First-principles data

At the r2SCAN+D3(BJ) level, C10H14O4Pt (P-1, #2) (remark: without LO-TO splitting) shows a maximum zone-center phonon frequency (no LO-TO splitting) of 3199 cm⁻¹.